First-principles data

compound, symmetry, method, remark, result
monoclinic Li2ThSnS4, P2/m, r2SCAN shifted to the HSE06 gap, -, calculated absorption onset relative to the band gap 1.05 eV; photon energy at which the direct absorption coefficient reaches 10 μm⁻¹ 2.86 eV; direct contribution to the absorption coefficient at 589 nm 0.22 per μm; ideal solar conversion efficiency of a 0.5 micron thick PV cell without phonon-assisted absorption 8.7 %
monoclinic Ba2ThMg2Bi4, C2/m, r2SCAN+rVV10 shifted to the HSE06 gap, -, calculated absorption onset relative to the band gap 0.23 eV; photon energy at which the direct absorption coefficient reaches 10 μm⁻¹ 1.43 eV; direct contribution to the absorption coefficient at 589 nm 33 per μm; ideal solar conversion efficiency of a 0.5 micron thick PV cell without phonon-assisted absorption 1.8 %
monoclinic LiTlZnSe2, C2/m, r2SCAN shifted to the HSE06 gap, -, calculated absorption onset relative to the band gap 0.32 eV; photon energy at which the direct absorption coefficient reaches 10 μm⁻¹ 3.04 eV; direct contribution to the absorption coefficient at 589 nm 0.00 per μm; ideal solar conversion efficiency of a 0.5 micron thick PV cell without phonon-assisted absorption 12.8 %
monoclinic Tl2OsCl2F4, C2/m, r2SCAN shifted to the HSE06 gap, -, calculated absorption onset relative to the band gap 0.02 eV; photon energy at which the direct absorption coefficient reaches 10 μm⁻¹ 3.16 eV; direct contribution to the absorption coefficient at 589 nm 2.0 per μm; ideal solar conversion efficiency of a 0.5 micron thick PV cell without phonon-assisted absorption 11.0 %
Sr4BiSbO, I4mm, r2SCAN shifted to the HSE06 gap with spin–orbit coupling, -, calculated absorption onset relative to the band gap 0.18 eV; photon energy at which the direct absorption coefficient reaches 10 μm⁻¹ 2.13 eV; direct contribution to the absorption coefficient at 589 nm 9.6 per μm; ideal solar conversion efficiency of a 0.5 micron thick PV cell without phonon-assisted absorption 26.8 %
Co3O2F4, P21/c, r2SCAN+U shifted to the HSE06 gap, -, calculated absorption onset relative to the band gap 0.01 eV; photon energy at which the direct absorption coefficient reaches 10 μm⁻¹ 2.53 eV; direct contribution to the absorption coefficient at 589 nm 0.00 per μm; ideal solar conversion efficiency of a 0.5 micron thick PV cell without phonon-assisted absorption 12.2 %
orthorhombic Sr2PdH4, Pnma, r2SCAN shifted to the HSE06 gap, -, calculated absorption onset relative to the band gap 0.36 eV; photon energy at which the direct absorption coefficient reaches 10 μm⁻¹ 2.96 eV; direct contribution to the absorption coefficient at 589 nm 0.00 per μm; ideal solar conversion efficiency of a 0.5 micron thick PV cell without phonon-assisted absorption 5.4 %
orthorhombic Tm2NpN4, Pbam, r2SCAN shifted to the HSE06 gap, 4f levels left out, calculated absorption onset relative to the band gap 0.69 eV; photon energy at which the direct absorption coefficient reaches 10 μm⁻¹ 3.47 eV; direct contribution to the absorption coefficient at 589 nm 0.00 per μm; ideal solar conversion efficiency of a 0.5 micron thick PV cell without phonon-assisted absorption 5.4 %
monoclinic Na5PuS5, C2/m, r2SCAN shifted to the HSE06 gap, -, calculated absorption onset relative to the band gap 0.14 eV; photon energy at which the direct absorption coefficient reaches 10 μm⁻¹ 1.65 eV; direct contribution to the absorption coefficient at 589 nm 7.0 per μm; ideal solar conversion efficiency of a 0.5 micron thick PV cell without phonon-assisted absorption 29.4 %
tetragonal CsGe, I41/acd, r2SCAN shifted to the HSE06 gap, -, calculated absorption onset relative to the band gap 0.12 eV; photon energy at which the direct absorption coefficient reaches 10 μm⁻¹ 2.08 eV; direct contribution to the absorption coefficient at 589 nm 12 per μm; ideal solar conversion efficiency of a 0.5 micron thick PV cell without phonon-assisted absorption 28.5 %
monoclinic SmDy3S6, P21/m, r2SCAN shifted to the HSE06 gap, 4f levels left out, calculated absorption onset relative to the band gap 0.63 eV; photon energy at which the direct absorption coefficient reaches 10 μm⁻¹ 3.70 eV; direct contribution to the absorption coefficient at 589 nm 0.034 per μm; ideal solar conversion efficiency of a 0.5 micron thick PV cell without phonon-assisted absorption 10.0 %
monoclinic AgTeO4, P2/m, r2SCAN+rVV10 shifted to the HSE06 gap, -, calculated absorption onset relative to the band gap 0.04 eV; photon energy at which the direct absorption coefficient reaches 10 μm⁻¹ 1.92 eV; ideal solar conversion efficiency of a 0.5 micron thick PV cell without phonon-assisted absorption 22.4 %
K3AlBi2, Ibam, r2SCAN shifted to the HSE06 gap with spin–orbit coupling, -, calculated absorption onset relative to the band gap 0.20 eV; photon energy at which the direct absorption coefficient reaches 10 μm⁻¹ 1.43 eV; direct contribution to the absorption coefficient at 589 nm 23 per μm; ideal solar conversion efficiency of a 0.5 micron thick PV cell without phonon-assisted absorption 14.7 %
monoclinic UGeI6, C2/m, r2SCAN+rVV10 shifted to the HSE06 gap, -, calculated absorption onset relative to the band gap 0.23 eV; photon energy at which the direct absorption coefficient reaches 10 μm⁻¹ 3.36 eV; direct contribution to the absorption coefficient at 589 nm 0.00 per μm; ideal solar conversion efficiency of a 0.5 micron thick PV cell without phonon-assisted absorption 10.9 %
monoclinic Co5O8, C2, r2SCAN+U shifted to the HSE06 gap, -, calculated absorption onset relative to the band gap 0.12 eV; photon energy at which the direct absorption coefficient reaches 10 μm⁻¹ 2.28 eV; direct contribution to the absorption coefficient at 589 nm 0.95 per μm; ideal solar conversion efficiency of a 0.5 micron thick PV cell without phonon-assisted absorption 19.1 %
monoclinic RbMn3O6, C2/m, r2SCAN+U shifted to the HSE06 gap, -, calculated absorption onset relative to the band gap 0.12 eV; photon energy at which the direct absorption coefficient reaches 10 μm⁻¹ 4.36 eV; direct contribution to the absorption coefficient at 589 nm 0.00 per μm; ideal solar conversion efficiency of a 0.5 micron thick PV cell without phonon-assisted absorption 4.0 %
YBi2O4I, P4/mmm, r2SCAN shifted to the HSE06 gap with spin–orbit coupling, -, calculated absorption onset relative to the band gap 0.33 eV; photon energy at which the direct absorption coefficient reaches 10 μm⁻¹ 3.07 eV; direct contribution to the absorption coefficient at 589 nm 1.2 per μm; ideal solar conversion efficiency of a 0.5 micron thick PV cell without phonon-assisted absorption 16.9 %
orthorhombic Nb2SeSBr2, Imm2, r2SCAN shifted to the HSE06 gap, -, calculated absorption onset relative to the band gap 0.01 eV; photon energy at which the direct absorption coefficient reaches 10 μm⁻¹ 1.35 eV; ideal solar conversion efficiency of a 0.5 micron thick PV cell without phonon-assisted absorption 26.7 %
monoclinic Tc3Se4I, P21/c, r2SCAN+rVV10 shifted to the HSE06 gap, -, calculated absorption onset relative to the band gap 0.02 eV; photon energy at which the direct absorption coefficient reaches 10 μm⁻¹ 2.00 eV; direct contribution to the absorption coefficient at 589 nm 12 per μm; ideal solar conversion efficiency of a 0.5 micron thick PV cell without phonon-assisted absorption 31.5 %
orthorhombic RbNdHgTe3, Cmcm, r2SCAN+rVV10 shifted to the HSE06 gap, 4f levels left out, calculated absorption onset relative to the band gap 0.21 eV; photon energy at which the direct absorption coefficient reaches 10 μm⁻¹ 2.45 eV; direct contribution to the absorption coefficient at 589 nm 4.1 per μm; ideal solar conversion efficiency of a 0.5 micron thick PV cell without phonon-assisted absorption 24.5 %
SnS, Fddd, r2SCAN+rVV10 shifted to the HSE06 gap, -, calculated absorption onset relative to the band gap 0.54 eV; photon energy at which the direct absorption coefficient reaches 10 μm⁻¹ 1.66 eV; direct contribution to the absorption coefficient at 589 nm 24 per μm; ideal solar conversion efficiency of a 0.5 micron thick PV cell without phonon-assisted absorption 10.3 %
tetragonal Rb2TcBr4Cl2, I4/mmm, r2SCAN+rVV10 shifted to the HSE06 gap, -, calculated absorption onset relative to the band gap 0.26 eV; photon energy at which the direct absorption coefficient reaches 10 μm⁻¹ 2.99 eV; direct contribution to the absorption coefficient at 589 nm 0.00 per μm; ideal solar conversion efficiency of a 0.5 micron thick PV cell without phonon-assisted absorption 4.9 %
orthorhombic Zn2PdO4, Imma, r2SCAN shifted to the HSE06 gap, -, calculated absorption onset relative to the band gap 0.98 eV; photon energy at which the direct absorption coefficient reaches 10 μm⁻¹ 3.38 eV; direct contribution to the absorption coefficient at 589 nm 0.00 per μm; ideal solar conversion efficiency of a 0.5 micron thick PV cell without phonon-assisted absorption 7.3 %
Tl4USe5, I4/m, r2SCAN shifted to the HSE06 gap with spin–orbit coupling, -, calculated absorption onset relative to the band gap 0.01 eV; photon energy at which the direct absorption coefficient reaches 10 μm⁻¹ 1.45 eV; direct contribution to the absorption coefficient at 589 nm 16 per μm; ideal solar conversion efficiency of a 0.5 micron thick PV cell without phonon-assisted absorption 33.1 %
monoclinic NaPbAuS2, P2/c, r2SCAN+rVV10 shifted to the HSE06 gap, -, calculated absorption onset relative to the band gap 1.24 eV; photon energy at which the direct absorption coefficient reaches 10 μm⁻¹ 3.17 eV; direct contribution to the absorption coefficient at 589 nm 0.00 per μm; ideal solar conversion efficiency of a 0.5 micron thick PV cell without phonon-assisted absorption 5.0 %
triclinic C20H20CoN6O10, P-1, r2SCAN+rVV10 shifted to the HSE06 gap, -, calculated absorption onset relative to the band gap 0.01 eV; direct contribution to the absorption coefficient at 589 nm 0.00 per μm; ideal solar conversion efficiency of a 0.5 micron thick PV cell without phonon-assisted absorption 9.8 %
triclinic US4Cl, P-1, r2SCAN+rVV10 shifted to the HSE06 gap, -, calculated absorption onset relative to the band gap 0.05 eV; direct contribution to the absorption coefficient at 589 nm 10 per μm; ideal solar conversion efficiency of a 0.5 micron thick PV cell without phonon-assisted absorption 26.5 %
orthorhombic TlMo2O2Cl7, Pmmn, r2SCAN+U+rVV10 shifted to the HSE06 gap, -, calculated absorption onset relative to the band gap 0.33 eV; photon energy at which the direct absorption coefficient reaches 10 μm⁻¹ 3.63 eV; direct contribution to the absorption coefficient at 589 nm 0.00 per μm; ideal solar conversion efficiency of a 0.5 micron thick PV cell without phonon-assisted absorption 6.4 %
triclinic CdCrO3, P-1, r2SCAN+U shifted to the HSE06 gap, -, calculated absorption onset relative to the band gap 0.13 eV; photon energy at which the direct absorption coefficient reaches 10 μm⁻¹ 2.38 eV; direct contribution to the absorption coefficient at 589 nm 1.6 per μm; ideal solar conversion efficiency of a 0.5 micron thick PV cell without phonon-assisted absorption 19.0 %
Rb2BaCdAs2, Pmc21, r2SCAN+rVV10 shifted to the HSE06 gap, -, calculated absorption onset relative to the band gap 0.12 eV; photon energy at which the direct absorption coefficient reaches 10 μm⁻¹ 2.06 eV; direct contribution to the absorption coefficient at 589 nm 12 per μm; ideal solar conversion efficiency of a 0.5 micron thick PV cell without phonon-assisted absorption 22.8 %
orthorhombic Ag3PaCl8, C222, r2SCAN+rVV10 shifted to the HSE06 gap, -, calculated absorption onset relative to the band gap 0.23 eV; photon energy at which the direct absorption coefficient reaches 10 μm⁻¹ 3.89 eV; direct contribution to the absorption coefficient at 589 nm 0.00 per μm; ideal solar conversion efficiency of a 0.5 micron thick PV cell without phonon-assisted absorption 5.8 %
orthorhombic TiOBr, Pmmn, r2SCAN+U+rVV10 shifted to the HSE06 gap, -, calculated absorption onset relative to the band gap 0.79 eV; photon energy at which the direct absorption coefficient reaches 10 μm⁻¹ 4.60 eV; direct contribution to the absorption coefficient at 589 nm 0.00 per μm; ideal solar conversion efficiency of a 0.5 micron thick PV cell without phonon-assisted absorption 4.6 %